monoclinic BaRhAuBi₂ (P2₁/m); r2SCAN+rVV10; absorption of a small sphere in water (400 to 700 nm): 23 μm²/μm³; absorption of a small sphere in water (700 to 1350 nm): 7.3 μm²/μm³
sphalerite (zinc sulphide), V_S–Ag_Zn; r2SCAN; metastable transition level above valence band (+1/0): 1.56 eV; metastable transition level above valence band (0/-1): 0.48 eV
monoclinic Ba₈V₇O₂₂ (C2/m); r2SCAN+U; elastic constant (C11): 157 GPa; elastic constant (C12): 59.7 GPa; elastic constant (C13): 61.1 GPa; elastic constant (C22): 157 GPa; elastic constant (C23): 57.6 GPa; elastic constant (C33): 195 GPa
baddeleyite (zirconium dioxide), Nb_Zr–Ca_Zr; HSE06 (remark: the host may rearrange around Ca_Zr–Nb_Zr(+1); shallow levels aren't counted); highest stable charge: 1 e
rhombohedral CsCO₃ (R3̄c); HSE06; energy of formation: -1.3 eV/atom
monoclinic GeSi₂O₆ (C2/c); r2SCAN (remark: without LO-TO splitting); top optical phonon: 1160 cm-1
trigonal PrCrTeO₆ (P3̄1c), at 600 kelvin; r2SCAN+U; lattice thermal conductivity: 4.0 W/(m K); isotopically pure lattice thermal conductivity: 4.0 W/(m K); lattice thermal conductivity in 100 nm grains: 3.3 W/(m K); lattice thermal diffusivity: 1.4 mm²/s; isochoric heat capacity: 2.87 MJ/(m³ K); heat capacity weighted anharmonic linewidth percent of frequency: 2.2
P21/m Ir4Si5(001) on I-42m Cu2CdSiTe4(001); r2SCAN+rVV10; shortest distance across: 2.37 Å; interface dipole: 0.78 eV
monoclinic Ca₂Rh₂In₃ (C2/m); r2SCAN; nearest neighbours (Rh–In): 2.67 Å; nearest neighbours (Ca–Rh): 2.93 Å
cadmoselite (cadmium selenide); PBEsol, Reuss's bound at 300 K, on the crystal relaxed again in that; bulk modulus: 51 GPa; vs measured: bulk modulus 55 GPa
orthorhombic Ti₄TaV₃Mn₂ (Amm2), uniaxial strain ε = +1% along [100]; BEEF-vdW; density of states within about 0.2 eV of the Fermi level: 1.550 states/eV per atom; energy relative to the unstrained cell: 0.577 meV/atom; uniaxial stress, positive in tension: 1.538 GPa
monoclinic Mg₂AgGaAl (P2₁/m); r2SCAN; mean Bader basin volume (Mg): 7.1 Å³; mean Bader basin volume (Ag): 29.7 Å³; mean Bader basin volume (Ga): 35.0 Å³; mean Bader basin volume (Al): 15.6 Å³
glassy ZnInSnOx (Zn:In:Sn = 45:34:21); r2SCAN+rVV10 (remark: a learned potential made the glass; this method failed its lab check; its conductivities tend to be low); Allen-Feldman thermal conductivity (100 K): 0.459 W/(m K); Allen-Feldman thermal conductivity (150 K): 0.599 W/(m K); Allen-Feldman thermal conductivity (200 K): 0.695 W/(m K); Allen-Feldman thermal conductivity (250 K): 0.760 W/(m K); Allen-Feldman thermal conductivity (400 K): 0.858 W/(m K); Allen-Feldman thermal conductivity (500 K): 0.887 W/(m K)
tetragonal MgCd₂Hg₂Se₅(100) (I4̄m2), slab thickness = 8.6 Å; HSE06; surface electron affinity: 4.3 eV
triclinic lithium ditungstate (P1̄), at 600 kelvin; r2SCAN; lattice thermal conductivity (a): 3.0 W/(m K); lattice thermal conductivity (b): 1.7 W/(m K); lattice thermal conductivity (c): 2.2 W/(m K)
tetragonal HfInN₂ (P4/mmm); BLYP (remark: doubtful: it includes the strain energy of another functional's geometry); energy of mixing from HfN and InN in the Fm-3m structure: 154.6 meV/atom